Calculated properties

| Compound | Symmetry | Case | Method | Remark | Result |
|---|---|---|---|---|---|
| NiRhAl2 | P4/mmm | - | r2SCAN meta-GGA | metallic, and in good metals electrons carry most of the heat | electronic thermal conductivity by Wiedemann Franz at 300 K 80 W/(m K); bulk over shear modulus 2.16; longitudinal sound speed 6.63 km/s; transverse sound speed 3.55 km/s; mean sound speed 3.97 km/s; Debye temperature 509 K; minimum lattice thermal conductivity 1.4 W/(m K) |
| Pd2 Sb1 Ti1 | P4/mmm | - | r2SCAN meta-GGA | metallic, and in good metals electrons carry most of the heat | electronic thermal conductivity by Wiedemann Franz at 300 K 26 W/(m K); bulk over shear modulus 3.07; longitudinal sound speed 4.83 km/s; transverse sound speed 2.30 km/s; mean sound speed 2.59 km/s; Debye temperature 302 K; minimum lattice thermal conductivity 0.80 W/(m K) |
| Cu1 Sn1 Zr1 | Pnma | - | r2SCAN meta-GGA | metallic, and in good metals electrons carry most of the heat | electronic thermal conductivity by Wiedemann Franz at 300 K 23 W/(m K); bulk over shear modulus 2.15; longitudinal sound speed 4.93 km/s; transverse sound speed 2.64 km/s; mean sound speed 2.95 km/s; Debye temperature 331 K; minimum lattice thermal conductivity 0.81 W/(m K) |
| Ag2 In1 Mg1 | Fm-3m | - | r2SCAN meta-GGA | metallic, and in good metals electrons carry most of the heat | electronic thermal conductivity by Wiedemann Franz at 300 K 120 W/(m K); bulk over shear modulus 3.09; longitudinal sound speed 3.82 km/s; transverse sound speed 1.82 km/s; mean sound speed 2.04 km/s; Debye temperature 229 K; minimum lattice thermal conductivity 0.59 W/(m K) |
| Pt1 Rh2 Sn1 | P4/mmm | - | r2SCAN meta-GGA | metallic, and in good metals electrons carry most of the heat | electronic thermal conductivity by Wiedemann Franz at 300 K 37 W/(m K); bulk over shear modulus 2.37; longitudinal sound speed 5.01 km/s; transverse sound speed 2.60 km/s; mean sound speed 2.91 km/s; Debye temperature 348 K; minimum lattice thermal conductivity 0.92 W/(m K) |
| N4 Nb1 Ti3 | Pm-3m | at 300 kelvin | r2SCAN meta-GGA | metallic, and in good metals electrons carry most of the heat; the lattice part leaves out scattering by electrons, so may be too high | electronic thermal conductivity by Wiedemann Franz at 300 K 28 W/(m K); lattice thermal conductivity 40 W/(m K); isotopically pure lattice thermal conductivity 43 W/(m K); lattice thermal conductivity in 100 nm grains 18 W/(m K); lattice thermal diffusivity 12 mm²/s; isochoric heat capacity 3.20 MJ/(m³ K); heat capacity weighted anharmonic linewidth percent of frequency 0.83 |
| In3 Pt2 | P-3m1 | at 300 kelvin | r2SCAN meta-GGA | metallic, and in good metals electrons carry most of the heat; the lattice part leaves out scattering by electrons, so may be too high | electronic thermal conductivity by Wiedemann Franz at 300 K 80 W/(m K); lattice thermal conductivity (a) 2.0 W/(m K); lattice thermal conductivity (b) 2.0 W/(m K); lattice thermal conductivity (c) 2.1 W/(m K) |
| Al1 Ti2 | Cmcm | - | r2SCAN meta-GGA | metallic, and in good metals electrons carry most of the heat | electronic thermal conductivity by Wiedemann Franz at 300 K 12 W/(m K); bulk over shear modulus 1.60; longitudinal sound speed 7.02 km/s; transverse sound speed 4.10 km/s; mean sound speed 4.55 km/s; Debye temperature 530 K; minimum lattice thermal conductivity 1.3 W/(m K) |